DFT results

r2SCAN run on hexagonal calcium cadmium germanide CaCdGe (P-62m) finished: mean linear thermal expansion at 300 K = 17.8 ppm/K, mean linear thermal expansion from 300 to 1000 K = 18.4 ppm/K, fully quasi harmonic thermal expansion at 300 K = 19.6 ppm/K, electrons part of thermal expansion = 0.1 ppm/K, mean Gruneisen parameter at 300 K = 1.68, thermal pressure at 300 K = 2.9 MPa/K